Calculated properties

1. tetragonal barium tungstate: LDA unit cell volume 379.4 Å³, number of atoms in the cell 24
2. Si7C (Cm): PBEsol unit cell volume (16 atoms) 275.5 Å³, volume per atom 17.22 Å³
3. Ni2CuSn (Amm2): CHGNet 0.3.0 (machine-learned potential) volume of the unit cell 212.7 Å³, number of atoms in the cell 16, volume per atom 13.29 Å³
4. cubic copper thiophosphate (Cu3PS4) (P-43m, #215): r²SCAN+rVV10 cell volume V 135.7 Å³, number of atoms in the cell 8
5. elpasolite Cs2NaInF6: PBEsol unit cell volume (Z = 4) 698.1 Å³
6. hexagonal PbHgO3 (P63/mmc, #194): r2SCAN conventional cell volume (Z = 2) 218.4 Å³
7. tetragonal Ca2TlGaN2 (P4mm, #99): SCAN cell volume 103.6 Å³, number of atoms in the cell 6, volume per atom 17.27 Å³
8. triclinic PdSe6I2 (P-1, #2): optB86b-vdW unit cell volume (9 atoms) 252.2 Å³
9. trigonal VMo2CrN4 (P3m1, #156): PBEsol volume of the conventional unit cell 71.90 Å³, number of atoms in the cell 8
10. monoclinic Zr2TiSnS6Se2 (Cm, #8): BEEF-vdW conventional cell volume (24 atoms) 604.6 Å³, volume per atom 25.19 Å³
11. tetragonal Na2Zn2O3 (P43212, #96): r2SCAN conventional cell volume (28 atoms) 354.8 Å³
12. monoclinic NaSr3BiSe2 (C2, #5): r2SCAN cell volume V 895.4 Å³, number of formula units Z 4